{"formula": "monoclinic hafnium dioxide", "case": "substitutional carbon on the oxygen site paired with substitutional carbon on the oxygen site", "xc": "PBE0", "remark": "C_O–C_O(+8) may not be converged; C_O–C_O(+6) may not be converged; the host may rearrange around C_O–C_O(+8); a level of C_O–C_O may be missing", "transition level above valence band (+8/+6) [eV]": 0.72}